DFT (r2SCAN) predicts that Mg2Pd5Pt in Pbam has a product of resistivity and electron mean free path along the least favourable axis of 10.7 ×10⁻¹⁶ Ω m².